When interstitial H in La6Zr21C26 (Fm-3m) is calculated with r²SCAN, the binding energy of one added H atom is 0.28 eV, the volume that one added H atom takes up is 5.9 Å³ and the change of the cell's net moment with one H atom added is 0.00 μB.